{"formula": "Hf₃Si₂", "sg": "P6₃/mmc", "xc": "PET-OMAD-S (machine-learned potential)", "conventional cell volume (10 atoms) [Å³]": 207.8}
{"formula": "CaHe2ZrF6", "sg": "Fm-3m", "xc": "PBEsol", "unit cell volume [Å³]": 619.2, "number of formula units Z": 4}
{"formula": "Sr₂PdPtAg₂Ge₄", "sg": "C222", "xc": "vdW-DF3-opt1", "unit cell volume [Å³]": 405.4, "number of formula units Z": 2}
{"formula": "WCrO₄", "sg": "Cmmm", "xc": "SevenNet-l3i5 (machine-learned potential)", "remark": "not the ground state; doubtful: it relaxed to a cell whose proportions differ from the given one's by over 8%", "unit cell volume (12 atoms) [Å³]": 135.3}